Crystal	Symmetry	Functional	Result
tetragonal AlIr4La2Ge3	P-4m2, No. 115	DFT-r2SCAN	convex hull distance ΔE_hull 27 meV atom⁻¹; cohesive energy 6.06 eV per atom; Fermi-level density of states 0.64 per eV per atom; band-structure Sommerfeld coefficient γ_band 15.1 mJ/(mol K²); theoretical density 11.49 g/cm^3; E_form (SOC) -0.895 eV per atom
monoclinic La4B4Cl5	C2/m, No. 12	DFT-r2SCAN	convex hull distance ΔE_hull 0.0 meV atom⁻¹; cohesive energy 5.38 eV per atom; Fermi-level density of states 0.07 per eV per atom; band-structure Sommerfeld coefficient γ_band 2.1 mJ/(mol K²); theoretical density 4.46 g/cm^3
monoclinic Ir8Rh2Ni	C2/m, No. 12	DFT-r2SCAN	convex hull distance ΔE_hull 20 meV atom⁻¹; cohesive energy 6.59 eV per atom; Fermi-level density of states 0.99 per eV per atom; band-structure Sommerfeld coefficient γ_band 25.6 mJ/(mol K²); theoretical density 19.67 g/cm^3; E_form (SOC) -0.010 eV per atom
BaCu2As2	P4/nmm	DFT-r2SCAN	convex hull distance ΔE_hull 18 meV atom⁻¹; cohesive energy 3.72 eV per atom; Fermi-level density of states 0.35 per eV per atom; band-structure Sommerfeld coefficient γ_band 4.15 mJ/(mol K²); theoretical density 6.91 g/cm^3